Simulation summary

compound & space group & functional & result \\
\hline
HfTi3MoTe10 & P3m1 & PBEsol+DMFT & Sommerfeld coefficient 18.65 mJ/(mol K²) \\
Na2HfSnSe4 & P2/m & r²SCAN+rVV10 & E_above_hull 46 meV per atom; atomization energy per atom 4.12 eV/atom; N(EF) 0.03 per eV per atom; bare linear specific-heat coefficient γb 0.64 mJ/(mol K²); crystallographic density Dx 5.61 g/cm^3; formation energy with SOC -1.216 eV/atom \\
Ca2MnVO6 & P-1 & r²SCAN+U & E_above_hull 68 meV per atom; N(EF) 0.016 per eV per atom; bare linear specific-heat coefficient γb 0.4 mJ/(mol K²); crystallographic density Dx 4.31 g/cm^3 \\
InAlSb2 & P3m1 & PET-OMAD-S (machine-learned potential) & lowest zone-centre optic mode frequency (negative when imaginary) 39.75 cm^-1; mean coefficient of linear thermal expansion at room temperature 2.091 ppm/°C; basal-plane linear expansion coefficient α⊥ at room temperature 3.237 ppm/°C; linear thermal expansion coefficient parallel to the c axis at room temperature -0.200 ppm/°C; macroscopic Grüneisen parameter at room temperature 0.234; constant-pressure heat capacity (Cp) at room temperature 94.28 J/(mol K) \\